Simulation summary

1. AgZnNi2F8 (space group C2/m): r2SCAN+U energy above the convex hull 36 meV/atom, mass per unit volume 5.06 g/cm³
2. AgIrS₂ (space group R3̄m, No. 166): r²SCAN energy above the convex hull 0.0 meV/atom, cohesive energy per atom 4.37 eV per atom, mass per unit volume 7.71 g/cm³, formation enthalpy with spin-orbit coupling -0.396 eV per atom
3. C₁₅H₁₈O₂S (space group P2₁, No. 4): r2SCAN+rVV10 energy above the convex hull 187 meV/atom, cohesive energy per atom 4.74 eV per atom, mass per unit volume 1.30 g/cm³
4. Rb₂Ag(SCN)₃ (space group P2₁/c, No. 14): r²SCAN energy above the convex hull 121 meV/atom, cohesive energy per atom 4.50 eV per atom, mass per unit volume 2.72 g/cm³
5. C₁₀H₁₁NO₃S (space group P1̄, No. 2): r2SCAN+rVV10 energy above the convex hull 227 meV/atom, cohesive energy per atom 4.82 eV per atom, mass per unit volume 1.55 g/cm³
6. Sr₃ZrF₁₀ (space group Cmcm, No. 63): r²SCAN energy above the convex hull 2 meV/atom, cohesive energy per atom 5.62 eV per atom, mass per unit volume 4.67 g/cm³
7. K₃TaPo₃Se (space group R3m, No. 160): r2SCAN+rVV10 (remark: One compound that might be among its lowest competing phases, Ta21Po13 (structure by analogy, space group P6mm, with 136 atoms in its primitive cell), went uncalculated, so the energy above the hull may be too low) energy above the convex hull 28 meV/atom
8. RbUSe₂F (space group P2₁/m, No. 11): r2SCAN+rVV10 energy above the convex hull 0.0 meV/atom, cohesive energy per atom 4.83 eV per atom, mass per unit volume 5.67 g/cm³, formation enthalpy with spin-orbit coupling -2.215 eV per atom